DFT results

## baddeleyite-type NNbO (space group P2₁/c, no. 14)
r²SCAN+rVV10 results
highest zone-centre vibrational wavenumber excluding the longitudinal-optical (LO) shift: 815 cm^-1
frequency of the most intense Raman mode in the 120–400 cm⁻¹ range: 190 cm^-1
differential Raman cross-section per unit volume of the most intense peak between 120 and 400 cm⁻¹: 1490.2 10⁻⁹ per cm and steradian
fraction of the full spectrum's integrated Raman intensity due to the strongest line from 120 to 400 cm⁻¹: 16 %
total Raman scattering efficiency in the 120–400 cm⁻¹ range (excluding LO modes): 4969.8 10⁻⁹ per cm and steradian

## monoclinic CeLi₂S₄Sn (space group P2/m, no. 10)
DFT (r2SCAN) results
V/N: 21.1 Å3/atom

## trigonal BiNp₂O₉Tl₃ (space group P3̄m1, no. 164)
DFT (r2SCAN) results
heat of formation: -2.09 eV/atom

## orthorhombic AgIn₃Sn (space group Fmmm, no. 69)
DFT (r2SCAN) results
plasma energy: 6.41 eV
r.m.s. Fermi speed: 10.1 ×10⁵ m/s
ρ0 × λ: 12.8 ×10⁻¹⁶ Ω m²
min. plasma freq.: 5.13 eV
largest intraband plasma frequency: 7.80 eV
resistivity scaling figure of merit ρλ for the best axis: 9.10 ×10⁻¹⁶ Ω m²

## Ni9O10 (space group P-1), at 300 K
r²SCAN+U results
frequency below which phonons contribute 50% of κL: 83 cm^-1
frequency below which phonons contribute 90% of κL: 178 cm^-1

## tetragonal Ag₄Mg₅Pd (space group P4/mmm, no. 123)
DFT (r2SCAN) results
stiffness matrix element C11: 98.2 GPa
stiffness matrix element C12: 63.9 GPa
stiffness matrix element C13: 67.4 GPa
stiffness matrix element C33: 86.1 GPa
stiffness matrix element C44: 55.9 GPa
stiffness matrix element C66: 50.0 GPa

## rhombohedral BaSe₂Tl₂ (space group R3̄m, no. 166)
hybrid DFT (HSE06) results
calculated bandgap energy: 2.04 eV

## monoclinic BaF₈Mg₂ (space group C2/m, no. 12)
r²SCAN shifted to the HSE06 gap results
index of refraction at 589 nm along a principal axis tilted 36° from a: 1.44
refractive index at 589 nm for light polarized along b: 1.49
principal refractive index at 589 nm (axis inclined 35° to c): 1.65

## monoclinic MgMnO₆V₂ (space group Cm, no. 8)
r²SCAN+U results
compression modulus: 132 GPa

## monoclinic Ga₂Mg₈Rh (space group C2/m, no. 12)
DFT (r2SCAN) results
DOS(EF): 0.30 per eV per atom

## RbAgThTe3 (space group Cmcm)
r²SCAN+rVV10 shifted to the HSE06 gap results
RI at 589 nm (along a): 3.23
refractive index at 589 nm for light polarized along b: 2.88
refractive index along the c axis at 589 nm: 3.20

## MgZnSe2 (space group Cm), Se on Zn's site, site 2a at 0.75 0 0.25, in the growth that favours it most
r²SCAN+rVV10 with HSE06 band edges results
remark: further charges may be stable
defect formation energy of the +2 charge state for EF at the valence band edge: 0.73 eV
defect formation energy of the +1 charge state for EF at the valence band edge: 1.05 eV
defect formation energy of the 0 charge state for EF at the valence band edge: 1.89 eV
defect formation energy of the -1 charge state for EF at the valence band edge: 3.88 eV
defect formation energy of the -2 charge state for EF at the valence band edge: 5.83 eV

## orthorhombic B₄Fe₂Mn (space group Immm, no. 71)
DFT (LDA) results
total magnetic moment per atom: 0.26 Bohr magnetons per atom

## AcPtAl2Ge (space group I4mm)
DFT (r2SCAN) results
C_abs/V of a small sphere in water (400–700 nm): 14 μm²/μm³
C_abs/V of a small sphere in water (700–1350 nm): 5.2 μm²/μm³

## triclinic C₁₂H₁₀CuN₁₂ (space group P1̄, no. 2), -0.75% equibiaxial strain in (001)
PBEsol+DMFT results
largest long-lived d-shell local moment in the paramagnetic state: 0.712 μ_B
maximum equal-time d-shell moment: 0.872 μ_B

## tetragonal Co₃Sc₄Zn (space group P4/mmm, no. 123)
DFT (r2SCAN) results
imaginary part of the interband dielectric function at 3 eV: 15
imaginary part of the interband dielectric function at 5 eV: 7.2

## triclinic C₁₄H₁₂N₂O (space group P1̄, no. 2)
hybrid DFT (HSE06) results
calculated minimum direct band gap: 3.50 eV
calculated Eg (with SOC): 3.46 eV

## orthorhombic Hf₃Si₂Zr (space group Fmm2, no. 42)
DFT (r2SCAN) results
interband ε2 averaged over 800–2500 nm: 28

## PdSO4 (space group P42/m)
DFT (r2SCAN) results
Pugh's ratio B/G: 2.11
longitudinal wave velocity: 3.67 km/s
S-wave velocity VS: 1.98 km/s
mean sound speed: 2.21 km/s
Debye characteristic temperature: 275 K
minimum phonon thermal conductivity: 0.74 W/(m·K)

## C2H5O3Re (space group P21/c), at 1.5 GPa
r²SCAN+D3(BJ) results
remark: doubtful
hole effective mass mh* harmonically averaged over directions: 5.686 m_0

## B2S2O9 (space group C2)
hybrid DFT (HSE06) results
calculated minimum direct band gap: 9.37 eV

## rhombohedral Gd₄S₁₂Si₃ (space group R3c, no. 161)
DFT (r2SCAN) results
mean phonon frequency ⟨ω⟩ for Gd atoms: 93 cm^-1
mean phonon frequency ⟨ω⟩ for Si atoms: 394 cm^-1
mean phonon frequency ⟨ω⟩ for S atoms: 249 cm^-1

## AsSCl (space group P21/c)
hybrid DFT (HSE06) results
calculated bandgap energy: 2.97 eV

## Zr2NiP2 (space group P63/mmc), holes
HSE06 with spin–orbit coupling results
Seebeck coefficient S at T = 900 K and doping concentration 1e+18 cm⁻³: -24 uV/K
Seebeck coefficient S at T = 900 K and doping concentration 1e+19 cm⁻³: -24 uV/K
Seebeck coefficient S at T = 900 K and doping concentration 1e+20 cm⁻³: -22 uV/K
Seebeck coefficient S at T = 900 K and doping concentration 1e+21 cm⁻³: -2 uV/K

## monoclinic FeTa₃ (space group P2₁/m, no. 11)
DFT (r2SCAN) results
Ta 5d projected DOS at the Fermi level (states/eV per Ta atom): 0.47
Fe 3d projected DOS at the Fermi level (states/eV per Fe atom): 0.64

## WPd7 (space group I4/mmm)
EAM (force field) results
min. optical phonon freq. at Γ (imag. as negative): 87.02 cm^-1

## orthorhombic CoPd (space group Cmcm, no. 63)
DFT (r2SCAN) results
d ln M/d ln V: 0.23
K: 191 GPa

## rhombohedral Cl₆CsK₂Pu (space group R3, no. 146)
r²SCAN+U results
n(Cs 5p) per atom summed over filled states: 6.0
DOS-weighted average of E − E_VBM over occupied Cs 5p states: -7.64 eV
n(K 3p) per atom summed over filled states: 6.0
DOS-weighted average of E − E_VBM over occupied K 3p states: -12.83 eV
n(Pu 6d) per atom summed over filled states: 1.8
n(Pu 5f) per atom summed over filled states: 5.2

## tetragonal InSn₂Y₂ (space group P4/mbm, no. 127)
DFT (r2SCAN) results
Vzz(Sn): -17.4 ×10²¹ V/m²
EFG asymmetry parameter η at the Sn site: 0.12

## orthorhombic Co₂PSn (space group Pmmn, no. 59)
DFT (r2SCAN) results
calculated Eg (with SOC): 0.00 eV

## amorphous In2Ga2ZnO7
r²SCAN+rVV10 results
remark: a learned potential made the glass
density d: 6.03 g cm⁻³

## hexagonal BiFrZn (space group P6̄m2, no. 187)
r²SCAN+rVV10 results
CIELAB lightness L*: 68
color coordinate a*: 2
CIE b*: -4
colour coordinate C* (CIELAB): 5